First-principles data

MnSn [P6/mmm] / r2SCAN / shear modulus 48.2 GPa / Young's modulus 115 GPa / Poisson ratio 0.20 / density 7.18 g/cm³ / hydrostatic bulk modulus 63.1 GPa / universal anisotropy index 0.07
Tl2O [R-3m, no. 166] / r2SCAN+rVV10 / shear modulus 13.8 GPa / Young's modulus 35.7 GPa / Poisson ratio 0.30 / density 10.4 g/cm³ / hydrostatic bulk modulus 27.3 GPa / universal anisotropy index 0.63; vs measured: density = 10.36 g/cm³ (rhombohedral)
Pt3Si [Pnma, no. 62] / r2SCAN / shear modulus 48.6 GPa / Young's modulus 136 GPa / Poisson ratio 0.40 / density 17.2 g/cm³ / hydrostatic bulk modulus 218 GPa / universal anisotropy index 0.22; vs measured: density = 17.19 g/cm³ (β, CFe3 type)
C10H8Cl2CuN2 [P-1, no. 2] / r2SCAN+rVV10 / shear modulus 6.5 GPa / Young's modulus 17.1 GPa / Poisson ratio 0.32 / density 1.96 g/cm³ / hydrostatic bulk modulus 14.5 GPa / universal anisotropy index 8.8
BaGeSe3 [C2/m, no. 12] / r2SCAN+rVV10 / shear modulus 10.1 GPa / Young's modulus 27.3 GPa / Poisson ratio 0.35 / density 5.07 g/cm³ / hydrostatic bulk modulus 28.8 GPa / universal anisotropy index 4.1; vs measured: BaGeSe3 (Pnnm): density = 4.93 g/cm³ (single crystal, X-ray density, X-ray diffraction)
ThPtIn [P-62m, no. 189] / r2SCAN / shear modulus 47.9 GPa / Young's modulus 127 GPa / Poisson ratio 0.33 / density 12.9 g/cm³ / hydrostatic bulk modulus 122 GPa / universal anisotropy index 0.37
Cd3Ga2Si2As2P2S4 [Pc, no. 7] / r2SCAN / shear modulus 27 GPa / Young's modulus 68 GPa
Li2GeSe3 [Cmc21, no. 36] / r2SCAN / shear modulus 14 GPa / Young's modulus 36 GPa
Ca4Ge3Si [Pm, no. 6] / r2SCAN / shear modulus 40 GPa / Young's modulus 95 GPa
Ba2Ru4Ge3As [Amm2, no. 38] / r2SCAN / shear modulus 48.5 GPa / Young's modulus 118 GPa / Poisson ratio 0.21 / density 7.61 g/cm³ / hydrostatic bulk modulus 60.6 GPa / universal anisotropy index 0.98
K2Ag4Te2Se [C2/m, no. 12] / r2SCAN+rVV10 / shear modulus 12 GPa / Young's modulus 32 GPa
VCrCoIr [Pmmm, no. 47] / r2SCAN / shear modulus 97.2 GPa / Young's modulus 253 GPa / Poisson ratio 0.30 / density 11.4 g/cm³ / hydrostatic bulk modulus 207 GPa / universal anisotropy index 1.8